{"formula": "BSCl", "sg": "Pnma, no. 62", "xc": "r²SCAN+rVV10", "hole DOS effective mass [m0]": 3.0, "effective density of states for holes at T = 300 K [cm⁻³]": 1.3e+20, "energy separation ΔE to the next valence band [eV]": 0.00}
{"formula": "V4O5F7", "sg": "P1", "xc": "HSE06", "highest V on-site moment magnitude within atom-centered spheres [μB]": 0.77, "highest O on-site moment magnitude within atom-centered spheres [μB]": 0.13}
{"formula": "Sr2NiScPO3", "sg": "P4/nmm, no. 129", "case": "(001) face, top layer O, then Sr", "xc": "r2SCAN", "specific surface energy [J m-2]": 0.91}
{"formula": "Ba2Ca(BO3)2", "sg": "C2/m", "case": "(001) surface, ending in Ba over 2 O", "xc": "r2SCAN", "E − E_VBM of occupied surface states [eV]": 0.10, "direction-averaged surface stress (tensile positive) [N/m]": -0.1}